{"compound": "31.2In2O3·25Ga2O3·43.8SnO2 glass", "method": "DFT-r2SCAN", "remark": "a learned potential made the glass", "low-frequency dielectric constant": 14.921}
{"compound": "LiMnCrO4", "space_group": "Imma", "method": "r2SCAN+U", "magnetic moment [μ_B/atom]": 0.00}
{"compound": "CuSrBa3", "space_group": "P2_1/m", "method": "DFT-r2SCAN", "Ba 5d contribution to N(E_F) in states per eV per Ba atom": 0.76, "Sr 4d contribution to N(E_F) in states per eV per Sr atom": 0.56, "Cu 3d contribution to N(E_F) in states per eV per Cu atom": 0.044}
{"compound": "PdZn/GaN (10-10)", "method": "r2SCAN with HSE06 band edges", "remark": "this method failed its lab check", "Schottky barrier height for electrons [eV]": 1.38, "Schottky barrier height for holes [eV]": 1.77}
{"compound": "AlMn5", "space_group": "Cmmm", "system": "(010)-oriented surface", "method": "RPBE", "remark": "relaxed again to a volume 8% smaller than its try's", "RPBE ΔE_ads(*N) [eV]": -1.80}
{"compound": "52.9SiO2·25.7Al2O3·21.3Y2O3 glass", "method": "r2SCAN+rVV10", "remark": "a learned potential made the glass", "harmonic specific heat at 500 K [J/g·K]": 0.771, "harmonic specific heat at 600 K [J/g·K]": 0.811}
{"compound": "CuAu4Si", "space_group": "P-1", "method": "DFT-r2SCAN", "DOS at E_F [per eV per atom]": 0.26}
{"compound": "Ag5Si2Te7", "space_group": "Cc", "method": "DFT-HSE06", "calculated electronic band gap E_g with SOC included [eV]": 0.00}
{"compound": "ordered Sc2Se2.5S0.5", "space_group": "C2/m", "system": "p-type transport", "method": "HSE06 + spin-orbit coupling", "Seebeck coefficient at room temperature and a carrier concentration of 1e+18 cm⁻³ [uV/K]": 446, "Seebeck coefficient at room temperature and a carrier concentration of 1e+19 cm⁻³ [uV/K]": 258, "Seebeck coefficient at room temperature and a carrier concentration of 1e+20 cm⁻³ [uV/K]": 109, "Seebeck coefficient at room temperature and a carrier concentration of 1e+21 cm⁻³ [uV/K]": 37}
{"compound": "LaAsTe", "space_group": "P4/nmm", "method": "r2SCAN+rVV10", "average net Bader charge per La atom [e]": 1.64, "average net Bader charge per As atom [e]": -0.63, "average net Bader charge per Te atom [e]": -1.01}
{"compound": "Be21Fe4B3", "space_group": "R-3m", "method": "DFT-r2SCAN", "enthalpy of formation [eV per atom]": -0.09}
{"compound": "Ta28.57O71.43 glass", "system": "carbon interstitial defect, mean over sites", "method": "DFT-HSE06", "remark": "this method missed its lab check; a learned potential made the glass; often inside a band", "vertical CTL (+2 → +3) vs. VBM [eV]": -0.14, "E_c − E_vert(+2→+3) [eV]": 4.98}
{"compound": "ScCoCa3O6", "space_group": "R-3c", "method": "r2SCAN+U", "E above hull [meV per atom]": 0.0, "calculated density [g/cm3]": 4.19}
{"compound": "CBrN", "space_group": "P4/nmm", "system": "at 1 GPa", "method": "DD-PBE0", "calculated VBM–CBM gap [eV]": 8.24}
{"compound": "RhNbHf2", "space_group": "P4/mmm", "method": "DFT-r2SCAN", "imaginary part of the interband dielectric function at 3 eV": 14, "imaginary part of the interband dielectric function at 5 eV": 12}
{"compound": "PbMgCa", "space_group": "Pnma", "method": "DFT-r2SCAN", "bulk elastic modulus [GPa]": 41}
{"compound": "amorphous Ta90Si10 oxide", "method": "r2SCAN+rVV10", "remark": "a learned potential made the glass", "harmonic specific heat at 100 K [J/g·K]": 0.132, "harmonic specific heat at 150 K [J/g·K]": 0.193, "harmonic specific heat at 200 K [J/g·K]": 0.240, "harmonic specific heat at 250 K [J/g·K]": 0.277, "harmonic specific heat at room temperature [J/g·K]": 0.305, "harmonic specific heat at 400 K [J/g·K]": 0.343}
{"compound": "Nb7Li3O19", "space_group": "P6_3/m", "method": "r2SCAN shifted to the HSE06 gap", "direct optical absorption onset E_onset at 1 μm⁻¹ [eV]": 3.99, "calculated absorption threshold measured from the band-gap energy [eV]": 0.40, "direct optical absorption onset E_onset at 10 μm⁻¹ [eV]": 4.38, "direct optical absorption coefficient α at λ = 589 nm [per μm]": 0.00, "ideal solar cell efficiency for a 0.5 μm thick absorber with direct absorption only [%]": 0.1}
{"compound": "Na3DyCl6", "space_group": "P21/c", "method": "r2SCAN+rVV10", "centroid of the Na-projected phonon DOS [1/cm]": 139, "centroid of the Dy-projected phonon DOS [1/cm]": 109, "centroid of the Cl-projected phonon DOS [1/cm]": 151}
{"compound": "Zr4MgS8", "space_group": "C2/m", "method": "DFT-r2SCAN", "mean atomic volume [Å^3/atom]": 21.9}
{"compound": "Ta4GaSe8", "space_group": "F-43m", "method": "DFT-r2SCAN", "enthalpy of formation [eV per atom]": -0.88}
{"compound": "Al5CuPtCa", "space_group": "Imm2", "method": "DFT-r2SCAN", "L* (CIELAB colour)": 82, "CIE a*": -2, "b*": -2, "CIELAB chroma C*": 3}
{"compound": "Ru6Ca4O19", "space_group": "I23", "method": "r2SCAN and HSE06", "max. thickness-shear k² [%]": 6.1, "highest transverse thin-film piezoelectric coefficient e_31,f [C m⁻²]": 0.95, "maximum thin-film energy harvesting figure of merit [GPa]": 4.1}
{"compound": "MnCrNbTe4", "space_group": "Cm", "method": "DFT-r2SCAN", "nearest-neighbour Cr–Te distance [Å]": 2.73, "nearest-neighbour Mn–Te distance [Å]": 2.76, "nearest-neighbour Nb–Te distance [Å]": 2.81}